{"compound": "CaAg2", "space_group": "P6/mmm", "method": "MS2", "volume of the unit cell [Å³]": 69.60, "number of atoms in the cell": 3, "volume per atom [Å³]": 23.20}
{"compound": "wurtzite indium nitride", "space_group": "#186", "method": "DFT (r2SCAN)", "cell volume (Z = 2) [Å³]": 62.56}
{"compound": "cubic palladium", "space_group": "#225", "method": "DFT (r2SCAN)", "unit cell volume [Å³]": 59.88, "number of atoms in the cell": 4}
{"compound": "rhombohedral AuPSn2", "space_group": "#166", "method": "DFT (r2SCAN)", "volume of the unit cell (hexagonal axes) [Å³]": 265.8, "number of formula units Z": 3}
{"compound": "NaInO2", "space_group": "P4mm", "method": "DFT-PBE", "unit-cell volume (Z = 1) [Å³]": 59.90}
{"compound": "trigonal As2Hg4Ra5", "space_group": "#164", "method": "r2SCAN+D4", "unit cell volume (Z = 1) [Å³]": 469.7}
{"compound": "tetragonal BiSbU", "space_group": "#129", "method": "DFT-PBEsol", "cell volume [Å³]": 163.1, "number of formula units Z": 2}
{"compound": "rock salt zinc telluride", "space_group": "#225", "method": "DFT-PBEsol", "unit-cell volume (8 atoms) [Å³]": 180.3}
{"compound": "tetragonal Nb4RuTa4", "space_group": "#139", "method": "DFT (r2SCAN)", "volume of the unit cell (Z = 2) [Å³]": 312.8}
{"compound": "hexagonal Au3NbV3", "space_group": "#183", "method": "PET-OMat-S (machine-learned potential)", "remark": "not the ground state", "unit cell volume (7 atoms) [Å³]": 118.7}
{"compound": "LiLaTc2O6", "space_group": "R3", "method": "hybrid DFT (HSE06)", "volume of the unit cell (hexagonal axes) [Å³]": 347.7, "number of formula units Z": 3}
{"compound": "Sc3Si5", "space_group": "P-62m", "method": "DFT (r2SCAN)", "cell volume [Å³]": 133.6, "number of formula units Z": 1}
{"compound": "spinel Al5MgNO7", "space_group": "#160", "method": "DFT (r2SCAN)", "unit-cell volume (hexagonal axes) [Å³]": 389.3, "number of formula units Z": 3}
{"compound": "trigonal Pb4S3SeTe4", "space_group": "#156", "method": "r2SCAN+rVV10", "cell volume [Å³]": 359.6, "number of formula units Z": 1}
{"compound": "rhombohedral Hg3S2Se", "space_group": "#160", "method": "PET-OMat-S (machine-learned potential)", "unit cell volume (hexagonal axes, 36 atoms) [Å³]": 1017}
{"compound": "monoclinic PdS2Se4Ta2", "space_group": "#12", "method": "PBE+D3(BJ)", "unit cell volume (Z = 2) [Å³]": 370.4}
{"compound": "orthorhombic Fe2NiPt", "space_group": "#47", "method": "PET-OMat-S (machine-learned potential)", "cell volume V (4 atoms) [Å³]": 50.66, "volume per atom [Å³]": 12.66}
{"compound": "Mg2NiCd", "space_group": "Fm-3m", "method": "MACE-MPA-0 (machine-learned potential)", "unit cell volume (Z = 4) [Å³]": 277.1, "volume per atom [Å³]": 17.32}
{"compound": "orthorhombic CdMgSe4Sn2", "space_group": "#65", "method": "DFT-PBE", "conventional cell volume [Å³]": 402.8, "number of formula units Z": 2, "volume per atom [Å³]": 25.17}
{"compound": "orthorhombic Ge7Se8", "space_group": "#38", "method": "r2SCAN+rVV10", "cell volume V [Å³]": 799.8, "number of atoms in the cell": 30}
{"compound": "monoclinic BaCdLi2Sb2", "space_group": "#12", "method": "AM05", "remark": "doubtful: this method may have relaxed the cell to another structure than the given one", "unit-cell volume (12 atoms) [Å³]": 308.1, "volume per atom [Å³]": 25.67}
{"compound": "MnP-type NiSi", "space_group": "Pnma", "method": "DFT-PBE", "unit-cell volume (8 atoms) [Å³]": 98.05}
{"compound": "orthorhombic B3COs2", "space_group": "#31", "method": "MACE-MPA-0 (machine-learned potential)", "unit cell volume (Z = 2) [Å³]": 107.1}
{"compound": "cubic FeNSc3", "space_group": "#221", "method": "PET-OMat-S (machine-learned potential)", "unit cell volume [Å³]": 84.03, "number of atoms in the cell": 5, "volume per atom [Å³]": 16.80}